Compound; Space group; System; Functional; Result
La3MnAl3Si2; P-62m; -; r2SCAN+SOC; "anisotropy constant K -0.059 MJ/m³; magnetic anisotropy energy (MAE) -0.074 meV per magnetic atom"
Zr2RhIrGeTe; Pmm2; -; DFT-r2SCAN; calculated band gap Eg 1.20 eV
ordered Sr0.5Ca0.5P; P-62m, no. 189; Sr monovacancy, in the growth regime where the defect forms most readily; r2SCAN+rVV10 with HSE06 band edges; formation energy E_f of the defect with charge -2 for a Fermi level at the top of the valence band 3.36 eV
HfWCr; Imma; -; DFT-r2SCAN; "electric field gradient Vzz at Hf 5.08 ×10²¹ V/m²; η of the EFG at Hf 0.76; Hf NQCC (absolute value) 414 MHz; highest-frequency Hf NQR line 83.3 MHz; electric field gradient Vzz at W -5.39 ×10²¹ V/m²; η of the EFG at W 0.28"
film of tetragonal BaMoO4(001) on tetragonal BaO2(001); -; -; r2SCAN+rVV10 with HSE06 band edges; "valence-band offset (BaMoO4 minus BaO2) -1.81 eV; conduction-band offset (BaMoO4 minus BaO2) -0.142 eV"
C14H12BrClOS; P1, no. 1; -; r2SCAN+rVV10; "shear elastic modulus 5.1 GPa; elastic modulus (E) 13.3 GPa; lateral contraction ratio ν 0.30; theoretical density 1.71 g cm⁻³; bulk modulus (K) 10.8 GPa; universal elastic anisotropy index 1.2"
RhGaS3; Pnma, no. 62; -; DFT-r2SCAN; centroid of the occupied S 3p PDOS (E_VBM = 0) -3.10 eV
Sc3BiS6; P21/m, no. 11; -; DFT-r2SCAN; static relative permittivity 44.0
AgY2P2O; C2/m, no. 12; holes; HSE06+SOC; "absolute Seebeck coefficient S(T = 600 K) at doping level N = 1e+18 cm⁻³ 96 μV K⁻¹; absolute Seebeck coefficient S(T = 600 K) at doping level N = 1e+19 cm⁻³ 346 μV K⁻¹; absolute Seebeck coefficient S(T = 600 K) at doping level N = 1e+20 cm⁻³ 197 μV K⁻¹; absolute Seebeck coefficient S(T = 600 K) at doping level N = 1e+21 cm⁻³ 59 μV K⁻¹"
CoFe2; Fd-3m, no. 227; -; optB86b-vdW; "density of states within about 0.2 eV of the Fermi energy 1.320 states/eV per atom; spin polarisation in the vicinity of the Fermi level -32.90 %; maximum spin magnetic moment on a single atom 1.826 μB"
HfScLiO4; Imma, no. 74; -; DFT-r2SCAN; atomization energy per atom with SOC 6.69 eV/atom
trigonal Te(10-10) on a cubic NbRuSb(110) substrate; -; -; r2SCAN+rVV10; "work per unit area to separate the interface into two free surfaces 1.76 J/m2; smallest cross-interface atomic separation 2.73 Å; interface dipole 0.72 eV"